DFT results

When conduction electrons in hexagonal Ba3(BO3)P (space group P63/mmc) is calculated with r2SCAN + SOC, the Seebeck coefficient (1e+18 cm⁻³ doping, 900 K) is -720 μV/K, the Seebeck coefficient (1e+19 cm⁻³ doping, 900 K) is -522 μV/K, the Seebeck coefficient (1e+20 cm⁻³ doping, 900 K) is -326 μV/K and the Seebeck coefficient (1e+21 cm⁻³ doping, 900 K) is -149 μV/K.
We ran HSE06 + SOC on conduction electrons in monoclinic AsSeS (space group P21) and found that its Seebeck coefficient (1e+18 cm⁻³ doping, 900 K) is -720 μV/K, its Seebeck coefficient (1e+19 cm⁻³ doping, 900 K) is -522 μV/K, its Seebeck coefficient (1e+20 cm⁻³ doping, 900 K) is -325 μV/K and its Seebeck coefficient (1e+21 cm⁻³ doping, 900 K) is -140 μV/K.
When holes in trigonal Pb2(BO3)Br (space group P321) is calculated with HSE06 + SOC, the Seebeck coefficient (1e+18 cm⁻³ doping, 900 K) is 782 μV/K, the Seebeck coefficient (1e+19 cm⁻³ doping, 900 K) is 583 μV/K, the Seebeck coefficient (1e+20 cm⁻³ doping, 900 K) is 385 μV/K and the Seebeck coefficient (1e+21 cm⁻³ doping, 900 K) is 191 μV/K.
We ran HSE06 + SOC on conduction electrons in trigonal GeSiO4 (space group P3121) and found that its Seebeck coefficient (1e+18 cm⁻³ doping, 900 K) is -542 μV/K, its Seebeck coefficient (1e+19 cm⁻³ doping, 900 K) is -346 μV/K and its Seebeck coefficient (1e+20 cm⁻³ doping, 900 K) is -162 μV/K.
We ran r2SCAN + SOC on conduction electrons in orthorhombic Au3NbTe2Se2 (space group Cmm2) (remark: The undoped crystal's own electrons and holes change the coefficient by 10 μV/K or more up to 10¹⁸ per cm³ at 900 K, and the second set's often at heavier doping and lower temperature too. Those values hang on the gap, and on giving electrons and holes the same relaxation time. r2SCAN usually makes a gap too narrow. HSE06 gives these bands a gap of 1.46 eV) and found that its Seebeck coefficient (1e+18 cm⁻³ doping, 900 K) is -549 μV/K, its Seebeck coefficient (1e+19 cm⁻³ doping, 900 K) is -535 μV/K, its Seebeck coefficient (1e+20 cm⁻³ doping, 900 K) is -344 μV/K and its Seebeck coefficient (1e+21 cm⁻³ doping, 900 K) is -168 μV/K.
We ran HSE06 + SOC on holes in HfW2O8 (space group P-3m1) and found that its Seebeck coefficient (1e+18 cm⁻³ doping, 900 K) is 881 μV/K, its Seebeck coefficient (1e+19 cm⁻³ doping, 900 K) is 683 μV/K, its Seebeck coefficient (1e+20 cm⁻³ doping, 900 K) is 484 μV/K and its Seebeck coefficient (1e+21 cm⁻³ doping, 900 K) is 286 μV/K.
When conduction electrons in monoclinic sodium octafluorotantalate (space group C2/c) is calculated with HSE06 + SOC (remark: The electrons are so heavy that they may hop rather than move in bands, which the calculation assumes), the Seebeck coefficient (1e+18 cm⁻³ doping, 900 K) is -808 μV/K, the Seebeck coefficient (1e+19 cm⁻³ doping, 900 K) is -609 μV/K, the Seebeck coefficient (1e+20 cm⁻³ doping, 900 K) is -410 μV/K and the Seebeck coefficient (1e+21 cm⁻³ doping, 900 K) is -207 μV/K.
We ran HSE06 + SOC on conduction electrons in eta-TiNi3 and found that its Seebeck coefficient (1e+18 cm⁻³ doping, 900 K) is 26 μV/K, its Seebeck coefficient (1e+19 cm⁻³ doping, 900 K) is 26 μV/K, its Seebeck coefficient (1e+20 cm⁻³ doping, 900 K) is 25 μV/K and its Seebeck coefficient (1e+21 cm⁻³ doping, 900 K) is 20 μV/K.
When electrons in rhombohedral BiI3 (space group R-3) is calculated with r2SCAN + SOC, the Seebeck coefficient (1e+18 cm⁻³ doping, 900 K) is -654 μV/K, the Seebeck coefficient (1e+19 cm⁻³ doping, 900 K) is -456 μV/K, the Seebeck coefficient (1e+20 cm⁻³ doping, 900 K) is -260 μV/K and the Seebeck coefficient (1e+21 cm⁻³ doping, 900 K) is -77 μV/K.
We ran r2SCAN + SOC on holes in K2AuBi (space group Cmcm) (remark: The undoped crystal's own electrons and holes change the coefficient by 10 μV/K or more up to 10¹⁸ per cm³ at 900 K, and the second set's often at heavier doping and lower temperature too. Those values hang on the gap, and on giving electrons and holes the same relaxation time. r2SCAN usually makes a gap too narrow. HSE06 gives these bands a gap of 1.28 eV) and found that its Seebeck coefficient (1e+18 cm⁻³ doping, 900 K) is 550 μV/K, its Seebeck coefficient (1e+19 cm⁻³ doping, 900 K) is 564 μV/K, its Seebeck coefficient (1e+20 cm⁻³ doping, 900 K) is 369 μV/K and its Seebeck coefficient (1e+21 cm⁻³ doping, 900 K) is 175 μV/K.
We ran HSE06 + SOC on electrons in Cs4KLiGa2F12 (space group R-3m) and found that its Seebeck coefficient (1e+18 cm⁻³ doping, 900 K) is -541 μV/K, its Seebeck coefficient (1e+19 cm⁻³ doping, 900 K) is -344 μV/K and its Seebeck coefficient (1e+20 cm⁻³ doping, 900 K) is -161 μV/K.
When conduction electrons in cubic Mg6Bi2PN (space group Fm-3m) is calculated with r2SCAN + SOC (remark: The undoped crystal's own electrons and holes change the coefficient by 10 μV/K or more up to 10¹⁸ per cm³ at 900 K, and the second set's often at heavier doping and lower temperature too. Those values hang on the gap, and on giving electrons and holes the same relaxation time. r2SCAN usually makes a gap too narrow. HSE06 gives these bands a gap of 0.61 eV), the Seebeck coefficient (1e+18 cm⁻³ doping, 900 K) is -290 μV/K, the Seebeck coefficient (1e+19 cm⁻³ doping, 900 K) is -370 μV/K and the Seebeck coefficient (1e+20 cm⁻³ doping, 900 K) is -201 μV/K.
We ran HSE06 + SOC on holes in rhombohedral PZO (space group R-3) and found that its Seebeck coefficient (1e+18 cm⁻³ doping, 900 K) is 639 μV/K, its Seebeck coefficient (1e+19 cm⁻³ doping, 900 K) is 441 μV/K, its Seebeck coefficient (1e+20 cm⁻³ doping, 900 K) is 250 μV/K and its Seebeck coefficient (1e+21 cm⁻³ doping, 900 K) is 95 μV/K.
We ran r2SCAN + SOC on holes in InGaSnO5 (space group P2/m) (remark: The holes are so heavy that they may hop rather than move in bands, which the calculation assumes) and found that its Seebeck coefficient (1e+18 cm⁻³ doping, 900 K) is 873 μV/K, its Seebeck coefficient (1e+19 cm⁻³ doping, 900 K) is 675 μV/K, its Seebeck coefficient (1e+20 cm⁻³ doping, 900 K) is 476 μV/K and its Seebeck coefficient (1e+21 cm⁻³ doping, 900 K) is 278 μV/K.
When conduction electrons in monoclinic CuMgInTe3 (copper magnesium indium telluride) (space group Cm) is calculated with r2SCAN + SOC (remark: The undoped crystal's own electrons and holes change the coefficient by 10 μV/K or more up to 10¹⁸ per cm³ at 900 K, and the second set's often at heavier doping and lower temperature too. Those values hang on the gap, and on giving electrons and holes the same relaxation time. r2SCAN usually makes a gap too narrow. HSE06 gives these bands a gap of 1.24 eV), the Seebeck coefficient (1e+18 cm⁻³ doping, 900 K) is -474 μV/K, the Seebeck coefficient (1e+19 cm⁻³ doping, 900 K) is -342 μV/K, the Seebeck coefficient (1e+20 cm⁻³ doping, 900 K) is -185 μV/K and the Seebeck coefficient (1e+21 cm⁻³ doping, 900 K) is -76 μV/K.
We ran HSE06 + SOC on conduction electrons in orthorhombic Sr2BiAlS5 (strontium bismuth aluminum sulfide) (space group Cmc21) and found that its Seebeck coefficient (1e+18 cm⁻³ doping, 900 K) is -670 μV/K, its Seebeck coefficient (1e+19 cm⁻³ doping, 900 K) is -472 μV/K, its Seebeck coefficient (1e+20 cm⁻³ doping, 900 K) is -274 μV/K and its Seebeck coefficient (1e+21 cm⁻³ doping, 900 K) is -80 μV/K.
We ran HSE06 + SOC on conduction electrons in half-Heusler TiIrAs and found that its Seebeck coefficient (1e+18 cm⁻³ doping, 900 K) is -681 μV/K, its Seebeck coefficient (1e+19 cm⁻³ doping, 900 K) is -487 μV/K, its Seebeck coefficient (1e+20 cm⁻³ doping, 900 K) is -318 μV/K and its Seebeck coefficient (1e+21 cm⁻³ doping, 900 K) is -190 μV/K.
We ran r2SCAN + SOC on conduction electrons in monoclinic TlHP2O7 (space group P21/c) and found that its Seebeck coefficient (1e+18 cm⁻³ doping, 900 K) is -564 μV/K, its Seebeck coefficient (1e+19 cm⁻³ doping, 900 K) is -368 μV/K and its Seebeck coefficient (1e+20 cm⁻³ doping, 900 K) is -182 μV/K.
We ran r2SCAN + SOC on holes in rhombohedral Ba2AuN (barium gold nitride) (space group R-3m) (remark: The undoped crystal's own electrons and holes change the coefficient by 10 μV/K or more up to 10¹⁸ per cm³ at 600 K and up to 10¹⁹ at 900 K, and the second set's often at heavier doping and lower temperature too. Those values, of which some even have their sign reversed, hang on the gap, and on giving electrons and holes the same relaxation time. r2SCAN usually makes a gap too narrow. HSE06 gives these bands a gap of 0.93 eV) and found that its Seebeck coefficient (1e+18 cm⁻³ doping, 900 K) is -134 μV/K, its Seebeck coefficient (1e+19 cm⁻³ doping, 900 K) is 255 μV/K, its Seebeck coefficient (1e+20 cm⁻³ doping, 900 K) is 373 μV/K and its Seebeck coefficient (1e+21 cm⁻³ doping, 900 K) is 182 μV/K.
When conduction electrons in stibiocolumbite (NbSbO4) is calculated with HSE06 + SOC, the Seebeck coefficient (1e+18 cm⁻³ doping, 900 K) is -832 μV/K, the Seebeck coefficient (1e+19 cm⁻³ doping, 900 K) is -634 μV/K, the Seebeck coefficient (1e+20 cm⁻³ doping, 900 K) is -435 μV/K and the Seebeck coefficient (1e+21 cm⁻³ doping, 900 K) is -237 μV/K.
When holes in CdI2-type zirconium ditelluride is calculated with r2SCAN + SOC (remark: The undoped crystal's own electrons and holes change the coefficient by 10 μV/K or more up to 10²⁰ per cm³ at 300 K, up to 10²¹ at 600 K and up to 10²¹ at 900 K, and the second set's often at heavier doping and lower temperature too. Those values, of which some even have their sign reversed, hang on the overlap, and on giving electrons and holes the same relaxation time. r2SCAN can close a real gap. HSE06 gives these bands no gap), the Seebeck coefficient (1e+18 cm⁻³ doping, 900 K) is -35 μV/K, the Seebeck coefficient (1e+19 cm⁻³ doping, 900 K) is -34 μV/K, the Seebeck coefficient (1e+20 cm⁻³ doping, 900 K) is -31 μV/K and the Seebeck coefficient (1e+21 cm⁻³ doping, 900 K) is 12 μV/K.
We ran r2SCAN + SOC on conduction electrons in cubic Sr4Bi6O19 (strontium bismuth oxide) (space group I23) (remark: The undoped crystal's own electrons and holes change the coefficient by 10 μV/K or more up to 10¹⁹ per cm³ at 900 K, and the second set's often at heavier doping and lower temperature too. Those values hang on the gap, and on giving electrons and holes the same relaxation time. r2SCAN usually makes a gap too narrow. HSE06 gives these bands a gap of 1.57 eV) and found that its Seebeck coefficient (1e+18 cm⁻³ doping, 900 K) is -377 μV/K, its Seebeck coefficient (1e+19 cm⁻³ doping, 900 K) is -309 μV/K and its Seebeck coefficient (1e+20 cm⁻³ doping, 900 K) is -144 μV/K.
When conduction electrons in tetragonal Cu2BeGeS4 (space group I-42m) is calculated with HSE06 + SOC, the Seebeck coefficient (1e+18 cm⁻³ doping, 900 K) is -630 μV/K, the Seebeck coefficient (1e+19 cm⁻³ doping, 900 K) is -433 μV/K, the Seebeck coefficient (1e+20 cm⁻³ doping, 900 K) is -243 μV/K and the Seebeck coefficient (1e+21 cm⁻³ doping, 900 K) is -96 μV/K.
We ran HSE06 + SOC on holes in NaCl-type sodium hydride and found that its Seebeck coefficient (1e+18 cm⁻³ doping, 900 K) is 867 μV/K, its Seebeck coefficient (1e+19 cm⁻³ doping, 900 K) is 669 μV/K, its Seebeck coefficient (1e+20 cm⁻³ doping, 900 K) is 471 μV/K and its Seebeck coefficient (1e+21 cm⁻³ doping, 900 K) is 274 μV/K.
When conduction electrons in orthorhombic rubidium permanganate (space group Pnma) is calculated with r2SCAN + SOC (remark: The electrons are so heavy that they may hop rather than move in bands, which the calculation assumes), the Seebeck coefficient (1e+18 cm⁻³ doping, 900 K) is -854 μV/K, the Seebeck coefficient (1e+19 cm⁻³ doping, 900 K) is -656 μV/K, the Seebeck coefficient (1e+20 cm⁻³ doping, 900 K) is -457 μV/K and the Seebeck coefficient (1e+21 cm⁻³ doping, 900 K) is -259 μV/K.
When holes in rhombohedral KScO2 (potassium scandium oxide) (space group R-3m) is calculated with HSE06 + SOC, the Seebeck coefficient (1e+18 cm⁻³ doping, 900 K) is 852 μV/K, the Seebeck coefficient (1e+19 cm⁻³ doping, 900 K) is 654 μV/K, the Seebeck coefficient (1e+20 cm⁻³ doping, 900 K) is 456 μV/K and the Seebeck coefficient (1e+21 cm⁻³ doping, 900 K) is 265 μV/K.
We ran HSE06 + SOC on conduction electrons in calcium ferrite-type CaAl2O4 and found that its Seebeck coefficient (1e+18 cm⁻³ doping, 900 K) is -640 μV/K, its Seebeck coefficient (1e+19 cm⁻³ doping, 900 K) is -442 μV/K, its Seebeck coefficient (1e+20 cm⁻³ doping, 900 K) is -249 μV/K and its Seebeck coefficient (1e+21 cm⁻³ doping, 900 K) is -96 μV/K.
We ran r2SCAN + SOC on conduction electrons in weberite-type La3TaO7 and found that its Seebeck coefficient (1e+18 cm⁻³ doping, 900 K) is -740 μV/K, its Seebeck coefficient (1e+19 cm⁻³ doping, 900 K) is -541 μV/K, its Seebeck coefficient (1e+20 cm⁻³ doping, 900 K) is -343 μV/K and its Seebeck coefficient (1e+21 cm⁻³ doping, 900 K) is -147 μV/K.
When holes in tetragonal rubidium tetraperoxoniobate (space group I-42m) is calculated with r2SCAN + SOC (remark: The holes are so heavy that they may hop rather than move in bands, which the calculation assumes), the Seebeck coefficient (1e+18 cm⁻³ doping, 900 K) is 829 μV/K, the Seebeck coefficient (1e+19 cm⁻³ doping, 900 K) is 630 μV/K, the Seebeck coefficient (1e+20 cm⁻³ doping, 900 K) is 432 μV/K and the Seebeck coefficient (1e+21 cm⁻³ doping, 900 K) is 232 μV/K.
When holes in cubic CsSnCl3 (space group Pm-3m) is calculated with HSE06 + SOC, the Seebeck coefficient (1e+18 cm⁻³ doping, 900 K) is 346 μV/K and the Seebeck coefficient (1e+19 cm⁻³ doping, 900 K) is 169 μV/K.
We ran r2SCAN + SOC on electrons in CaSc2Te4 (space group P2/m) (remark: The undoped crystal's own electrons and holes change the coefficient by 10 μV/K or more up to 10¹⁸ per cm³ at 300 K, up to 10¹⁹ at 600 K and up to 10²⁰ at 900 K, and the second set's often at heavier doping and lower temperature too. Those values hang on the gap, and on giving electrons and holes the same relaxation time. r2SCAN usually makes a gap too narrow. HSE06 gives these bands a gap of 0.54 eV) and found that its Seebeck coefficient (1e+18 cm⁻³ doping, 900 K) is -3 μV/K, its Seebeck coefficient (1e+19 cm⁻³ doping, 900 K) is -72 μV/K, its Seebeck coefficient (1e+20 cm⁻³ doping, 900 K) is -233 μV/K and its Seebeck coefficient (1e+21 cm⁻³ doping, 900 K) is -106 μV/K.
We ran r2SCAN + SOC on holes in monoclinic Sr2ScSbO6 and found that its Seebeck coefficient (1e+18 cm⁻³ doping, 900 K) is 857 μV/K, its Seebeck coefficient (1e+19 cm⁻³ doping, 900 K) is 659 μV/K, its Seebeck coefficient (1e+20 cm⁻³ doping, 900 K) is 461 μV/K and its Seebeck coefficient (1e+21 cm⁻³ doping, 900 K) is 263 μV/K.